Computed values

## Sc (0001)–NbB (010) interface
r2SCAN+rVV10 results
work of separation: 3.92 J m-2
adhesion work (no more than twice the surface energy of the metal): 3.00 J m-2
Young contact angle θY: 0 deg
interface spacing: 2.05 angstrom

## film of tetragonal CuGaTe2 (103) on tetragonal AgGaSe2 (103)
r2SCAN+rVV10 results
work of separation: 1.33 J m-2
shortest interatomic distance across the interface: 2.41 angstrom
interface dipole energy: -0.62 eV

## Na (110)–La2SiO5 (−101) interface
r2SCAN+rVV10 results
remark: this method failed a lab check: a work of adhesion's change between two substrates
work of separation: 0.540 J m-2
adhesion work (no more than twice the surface energy of the metal): 0.526 J m-2
Young contact angle θY: 0 deg

## Pnma YCuS2(100) on P63/mmc BaAgSb(10-12)
r2SCAN+rVV10 results
work of separation: 0.65 J m-2
shortest interatomic distance across the interface: 2.58 angstrom
interface dipole potential: 0.83 eV

## film of cubic Fe (110) on monoclinic HfS3 (001)
r2SCAN+rVV10 results
remark: this method failed a lab check: work of separation
work of separation: 2.01 J m-2

## film of rhombohedral PdCoO2 (0001) on orthorhombic Cu3Sn (100)
r2SCAN+rVV10 results
work of separation: 4.39 J m-2
shortest interatomic distance across the interface: 2.60 angstrom
work function difference (film minus the substrate): -0.0392 eV

## P63/mmc Dy(0001) on Fm-3m TaN(100), fit 2
r2SCAN+rVV10 results
work of separation: 3.06 J m-2
shortest interatomic distance across the interface: 2.28 angstrom
work function difference (film minus the substrate): 0.408 eV

## film of trigonal SiTe2 (0001) on ε-Cu15Si4 (100)
r2SCAN+rVV10 results
work of separation: 1.25 J m-2
shortest interatomic distance across the interface: 2.50 angstrom
work function difference (film minus the substrate): 0.25 eV

## Pm-3m TbZn(110) on P4/mmm TiAl(101)
r2SCAN+rVV10 results
work of separation: 2.78 J m-2
shortest interatomic distance across the interface: 2.67 angstrom
work function difference (film minus the substrate): -0.702 eV

## film of hexagonal C (0001) on tetragonal InGaAs2 (100) [zincblende (110)]
r2SCAN+rVV10 results
remark: this method failed a lab check: work of separation
work of separation: 0.258 J m-2

## film of cubic CuBr (110) on cubic TiCoSb (110)
r2SCAN+rVV10 results
work of separation: 1.55 J m-2
shortest interatomic distance across the interface: 2.47 angstrom
interface dipole potential: 0.0645 eV

## film of fcc Co (100) on tetragonal Fe2B (001)
r2SCAN+rVV10 results
work of separation: 5.48 J m-2
shortest interatomic distance across the interface: 2.11 angstrom
work function difference (film minus the substrate): -1.11 eV

## film of cubic InAs (110) on cubic Gd2O3 (110)
r2SCAN+rVV10 results
work of separation: 0.670 J m-2
shortest interatomic distance across the interface: 2.16 angstrom
interface dipole potential: 1.78 eV

## film of orthorhombic Ba2ZnAs2 (010) on cubic Ca3SnO (100)
r2SCAN+rVV10 results
work of separation: 0.711 J m-2
shortest interatomic distance across the interface: 2.51 angstrom
interface dipole potential: -0.0834 eV

## film of cubic KCl (100) on trigonal SnS2 (0001)
r2SCAN+rVV10 results
work of separation: 0.211 J m-2
shortest interatomic distance across the interface: 3.49 angstrom
interface dipole potential: -0.0651 eV

## film of cubic HfRu (100) on pyrochlore Bi2Ir2O7 (100)
r2SCAN+rVV10 results
work of separation: 6.14 J m-2
shortest interatomic distance across the interface: 1.93 angstrom
work function difference (film minus the substrate): -0.03 eV

## film of β′-TaRu (101) on TiSi2 (111) (Fddd)
r2SCAN+rVV10 results
work of separation: 3.83 J m-2
shortest interatomic distance across the interface: 2.29 angstrom
work function difference (film minus the substrate): 0.09 eV

## P63/mmc Co(0001) on R-3m RbNdSe2(0001)
r2SCAN+rVV10 results
remark: this method failed a lab check: work of separation
work of separation: 0.35 J m-2

## film of hexagonal Zr (0001) on tetragonal RbN3 (112)
r2SCAN+rVV10 results
remark: this method failed a lab check: work of separation
work of separation: 1.85 J m-2

## film of δ-ZnCl2 (010) on cubic Ge (100)
r2SCAN+rVV10 results
work of separation: 0.837 J m-2
shortest interatomic distance across the interface: 2.20 angstrom
interface dipole potential: 0.900 eV

## film of cubic Ir (111) on tetragonal HfO2 (101)
r2SCAN+rVV10 results
remark: this method failed a lab check: work of separation
work of separation: 1.55 J m-2

## film of orthorhombic Cu2GeTe3 (010) on zinc-blende AlSb (100), coincidence cell 2
r2SCAN+rVV10 results
remark: this method failed a lab check: work of separation
work of separation: 0.601 J m-2

## Aem2 Bi2TeO5(100) on P63/mmc MoSe2(0001)
r2SCAN+rVV10 results
work of separation: 0.331 J m-2
shortest interatomic distance across the interface: 3.28 angstrom
interface dipole potential: -0.0575 eV

## Ag (001)–VN (001) interface
r2SCAN+rVV10 results
work of separation: 1.34 J m-2
adhesion work (no more than twice the surface energy of the metal): 1.34 J m-2
Young contact angle θY: 88.1 deg
interface spacing: 2.40 angstrom